When trigonal Al1 N1 Sn1 [P3m1] is calculated with r2SCAN+rVV10, the density ρ is 5.63 g/cm³, the energy of cohesion is 5.01 eV per atom and the DOS at the Fermi level is 0.176 per eV per atom.